CoLi₄O₄ (space group P1̄) / r²SCAN / max. atomic moment 2.94 Bohr magnetons / spontaneous magnetization 0.00 T / energy of the lowest non-ferromagnetic order relative to the ferromagnetic state -12 meV per magnetic atom